First-principles data

With r2SCAN, we obtain for the (110) facet of AuTa8 (space group No. 139) (film thickness 20.4 Å) an E_surf of 3.01 J/m^2. Calculations on Er2CI2 (space group P-3m1) with HSE06 (remark: 4f levels left out) yield a calculated minimum direct energy gap of 1.62 eV, a calculated band gap including spin-orbit coupling of 0.78 eV and a calculated direct gap Eg,dir with spin-orbit coupling included of 1.56 eV. Calculations on Pd3Zn (space group Pm-3m) (-0.75% biaxial strain in the (001) plane) with WC yield a softest optical mode frequency at q = 0 (negative if unstable) of 133.6 cm-1. Calculations on Ga2AuSr8 (space group No. 12) with r2SCAN yield a bulk modulus divided by modulus of rigidity of 1.74, a longitudinal acoustic velocity of 2.91 km s⁻¹, a transverse speed of sound of 1.66 km s⁻¹, an average acoustic velocity of 1.84 km s⁻¹, a Debye characteristic temperature of 163 K and an amorphous limit of the lattice thermal conductivity of 0.31 W/(m·K). Calculations on ZrCs4O4 (space group No. 14) with r²SCAN+rVV10 yield an average partial charge on cesium by Bader partitioning of 0.80 e, an average partial charge on zirconium by Bader partitioning of 2.39 e and an average partial charge on oxygen by Bader partitioning of -1.40 e. With r²SCAN+rVV10 with HSE06 band edges, we obtain for Vac_S in Sn2PaK3S6 (space group No. 12) (4i site at (0.26, 0, 0.71), under the growth conditions most favorable for the defect) (remark: further charges may be stable) a formation energy ΔEf with the Fermi level at the center of the bandgap of 2.44 eV. Calculations on As_Zr in ferroelectric orthorhombic ZrO2 with r²SCAN with HSE06 band edges yield a PL band width W(300 K) for hole capture by the 0 state of 0.77 eV. Calculations on ordered Cs0.5Rb0.5YSe2 (space group No. 187) with PBEsol yield a softest optical mode frequency at q = 0 (negative if unstable) of 36.76 cm-1. With SevenNet-0 (machine-learned potential), we obtain for GaGd3O6 (space group No. 8) a VRH shear modulus G of 32.43 GPa, a Hill Young's modulus EH of 83.17 GPa, a highest phonon frequency at q = 0 for the cell used in the calculation of 654.3 cm-1, a Hill-averaged Poisson ratio of 0.282, a polycrystalline longitudinal sound velocity of 3.980 km s⁻¹ and a transverse wave speed cT in a polycrystalline solid of 2.192 km s⁻¹. Calculations on Si on Al's site next to interstitial H in alpha-Al2O3 (space group R-3c) with HSE06 (remark: Si_Al–H_i(-2) has rearranged away from the named sites; shallow levels aren't counted) yield a minimum stable charge of -2 e. With B3LYP, we obtain for PbO (space group No. 129) (remark: it relaxed far from the starting structure) a unit-cell parameter a of 4.046 Å and a lattice constant c of 6.729 Å. When it is measured, a = 3.99 Å (red, tetragonal, X-ray diffraction). With r²SCAN+rVV10 with HSE06 band edges, we obtain for Vac_Zn in ZnY2Se4 (space group No. 227) (Δμ at the growth limit of lowest defect ΔHf) a formation energy ΔEf with the Fermi level at the center of the bandgap of 1.63 eV. Calculations on ZrCu2Se2S (space group No. 12) with strained cells' stresses (r²SCAN) yield a longitudinal modulus M passed to AMSET of 87 GPa. Calculations on C15H12ClN3O4 (space group No. 9) with r²SCAN+rVV10 yield a number of electrons in occupied 2p states per C atom of 2.7, a carbon 2p band centre (filled states only, valence band top at zero) of -5.08 eV, a number of electrons in occupied 1s states per H atom of 0.7, a hydrogen 1s band centre (filled states only, valence band top at zero) of -6.00 eV, a number of electrons in occupied 2p states per O atom of 4.4 and an oxygen 2p band centre (filled states only, valence band top at zero) of -3.78 eV. Calculations on Mo5As4 (space group No. 87) with r2SCAN yield a Drude plasma frequency in the a direction of 2.4 eV and a c-axis plasma frequency of 4.7 eV. Calculations on FrAmCl3 (space group I4/mcm) with r²SCAN+rVV10 yield a basal-plane hole effective mass of 2.8 m0 and a c-axis hole effective mass of 3.8 m0. With r²SCAN+U, we obtain for Y2Ni2O7 (space group Fd-3m) (at 300 K) a κ_lat of 11 W/(m·K), an isotopically pure lattice thermal conductivity of 11 W/(m·K), a lattice thermal conductivity at a crystallite size of 100 nm of 5.9 W/(m·K), a thermal diffusivity α (lattice only) of 3.8 mm²/s, a constant-volume heat capacity of 2.85 MJ/(m³ K) and a heat-capacity-weighted anharmonic linewidth (% of frequency) of 1.5. With r²SCAN+U, we obtain for V2AlSr3O9 (space group No. 164) a Vzz(Al) of 0.01 ×10²¹ V/m². With r2SCAN, we obtain for AgZn2AlO4 (space group I-42m) an average volume per atom of 12.1 Å^3/atom. Calculations on AuTi2ZrN (space group No. 123) with r2SCAN yield a mass per unit volume of 8.68 g/cc. Calculations on HfZrSn2Te8 (space group I-4m2) with LDA yield a N(E) within ~0.4 eV of EF of 0.370 states/eV per atom. Calculations on InMgNaBr6 (space group No. 163) with r²SCAN+rVV10 yield a Vzz(Br) of -21.5 ×10²¹ V/m², an electric field gradient asymmetry η at the bromine nucleus of 0.99, a Br quadrupolar coupling magnitude of 160 MHz and a maximum bromine nuclear quadrupole resonance (NQR) frequency of 92.3 MHz. Calculations on NpOsSi (space group Pnma) with r2SCAN yield a distance between the nearest osmium and silicon atoms of 2.46 Å and a distance between the nearest neptunium and osmium atoms of 2.93 Å. Calculations on the (100) facet of Mo5NbTa2 (space group No. 139) (film thickness 11.2 Å) with PBEsol yield an E_surf of 3.03 J/m^2.